Task: estimate the r2SCAN+rVV10 shifted to the HSE06 gap result for Rb6SeBr2Cl2 (C2/m).
Answer: nb(589 nm) 1.65, refractive index at 589 nm for light polarized almost perpendicular to the bc plane 1.70 and index of refraction at 589 nm for light polarized 4° from the c-axis 1.71